Calculated properties

At the r2SCAN level, hexagonal InTi2N in P6_3/mmc shows a net magnetic moment of 0.00 μB/atom. According to PBE, tetragonal BeNa2B6 in P4/mmm has a net magnetic moment of 0.00 μB/atom. At the r²SCAN+rVV10 level, tetragonal Ga2Zn2S5 in P-4 shows a net magnetic moment of 0.00 μB/atom. According to r2SCAN, orthorhombic AlLa in Cmcm has a net magnetic moment of 0.00 μB/atom. According to HSE06, cubic TaAcRa2O6 in Fm-3m has a net magnetic moment of 0.00 μB/atom. According to r2SCAN, tetragonal Ni5FeMg2B2 in P4/mbm has a net magnetic moment of 0.41 μB/atom. According to r2SCAN, U2BeC2 in I4/mmm has a net magnetic moment of 0.55 μB/atom. At the r2SCAN level, orthorhombic Fe2Tb3N5 in Immm (remark: 4f moments left out) shows a net magnetic moment of 0.00 μB/atom. According to r²SCAN+U, orthorhombic NiRuO4H2 in Fdd2 has a net magnetic moment of 0.00 μB/atom. According to PBE, Fe7BC2 in Cmc21 has a net magnetic moment of 1.20 μB/atom. At the r2SCAN level, hexagonal Ir3YB2 in P6/mmm shows a net magnetic moment of 0.00 μB/atom. At the r²SCAN+rVV10 level, BaTlH3 in Pm-3m shows a net magnetic moment of 0.00 μB/atom.